compound	symmetry	system	measured	theory	remark	result
Sr2ZrIr4Ge3	P-4m2	-	-	r²SCAN	metallic, and in good metals electrons carry most of the heat	bulk over shear modulus 2.29; longitudinal sound speed 4.38 km/s; transverse sound speed 2.30 km/s; mean sound speed 2.57 km/s; Debye temperature 284 K; minimum lattice thermal conductivity 0.69 W/(m K)
Ni4In	No. 74	-	-	HSE06	-	density of states within about 0.2 eV of the Fermi level 0.357 states/eV per atom; spin polarisation near the Fermi level -28.50 %; largest spin moment on one atom 0.920 μB
CaNiCu2	R3m	-	-	r²SCAN	-	electrons per atom (filled shells, Ni 3d) 9.1; band centre from the Fermi level (filled shells, Ni 3d) -1.49 eV; electrons per atom (filled shells, Cu 3d) 9.8; band centre from the Fermi level (filled shells, Cu 3d) -3.14 eV
CaInMo2O8	No. 82	-	-	r2SCAN+U	without LO-TO splitting	top optical phonon 871 cm-1
C3H2AgN3O3	No. 14	-	-	r2SCAN+rVV10	-	electrons per atom (filled shells, Ag 4d) 9.9; band centre from the valence band top (filled shells, Ag 4d) -1.38 eV; electrons per atom (filled shells, C 2p) 2.1; band centre from the valence band top (filled shells, C 2p) -5.45 eV; electrons per atom (filled shells, O 2p) 4.5; band centre from the valence band top (filled shells, O 2p) -3.70 eV
Hf3ZrN4	P-6m2	-	-	r²SCAN	-	energy of formation -1.94 eV/atom
Mg2CdSb2	No. 156	-	-	r2SCAN+rVV10	-	hole mass (in the ab plane) 1.0 m_e; hole mass (along c) 0.20 m_e
Mg4RhCu3	No. 123	-	-	r²SCAN	-	permittivity at 633 nm (ε1) -9.6; permittivity at 633 nm (ε2) 12
PbO2	Pbcn	-	-	r²SCAN	-	shear modulus 48 GPa; Young's modulus 129 GPa
K2ReBr4Cl2	No. 12	-	-	r2SCAN+rVV10	-	energy above hull 1 meV/atom; cohesive energy 3.37 eV/atom; density 4.22 g/cm³; formation energy with spin-orbit coupling -1.320 eV/atom
C9H14ClNO4	No. 2	-	-	r2SCAN+rVV10	-	field gradient Vzz (N) 1.65 ×10²¹ V/m²; field gradient's asymmetry (N) 0.31; quadrupole coupling size (N) 0.816 MHz; highest NQR line (N) 0.676 MHz; field gradient Vzz (Cl) 0.29 ×10²¹ V/m²; field gradient's asymmetry (Cl) 0.69
CaCo2Ge2	No. 139	-	-	r²SCAN	-	hydrostatic bulk modulus 84.3 GPa
Li2LaBiSe4	No. 10	-	-	GGA-PBEsol	-	mean electron mass 0.34 m_e
Sc6CrRu5	No. 65	-	-	r²SCAN	-	net moment 0.00 μB/atom
ordered Na0.5Li0.5O	No. 187	-	-	GGA-PBEsol	-	hole mass (harmonic mean over directions) 2.345 m_e
Sc2PdGa8	No. 123	-	-	r²SCAN	-	volume 17.1 Å³/atom
Sr2MgMoO6	I4/m	Mn on Mg's site, in the growth that favours it most	-	r2SCAN with HSE06 band edges	-	formation energy with Fermi level at valence band top (charge +5) -8.18 eV; formation energy with Fermi level at valence band top (charge +4) -7.60 eV; formation energy with Fermi level at valence band top (charge +3) -6.79 eV; formation energy with Fermi level at valence band top (charge +2) -5.93 eV; formation energy with Fermi level at valence band top (charge +1) -3.02 eV; formation energy with Fermi level at valence band top (charge 0) -0.03 eV
zinc-blende GaSb	F-43m	-	formation enthalpy -41.8 kJ/mol (298 K)	r²SCAN	-	energy of formation -0.23 eV/atom
MgBr2	P-3m1	-	formation enthalpy -517.4 kJ/mol (C6, trigonal, 298 K)	SCAN	-	energy of formation -1.70 eV/atom
NiGeTaO6	No. 102	-	-	HSE06	-	sizes of the largest moments within atomic spheres (Ni) 0.94 μB
KNa2InF6	No. 146	-	-	r²SCAN	-	nearest neighbours (In–F) 2.08 Å; nearest neighbours (Na–F) 2.21 Å; nearest neighbours (K–F) 2.53 Å
Ti5Mo	No. 2	(110)-oriented surface, slab thickness = 10.5 Å	-	HSEsol	-	work function 3.96 eV
AgTiO(AsO4)	No. 15	n-type conduction	-	r2SCAN + spin-orbit coupling	-	highest power factor over relaxation time (300 K) 9.7 ×10¹⁰ W/(m K² s); highest power factor over relaxation time (600 K) 21 ×10¹⁰ W/(m K² s); highest power factor over relaxation time (900 K) 31 ×10¹⁰ W/(m K² s)
NbCr2C2N	No. 38	-	-	PBEsol+DMFT	-	largest lasting moment of a d shell in the paramagnet 0.094 μB; largest instantaneous moment of a d shell 1.865 μB; mass enhancement of the quasiparticles 1.207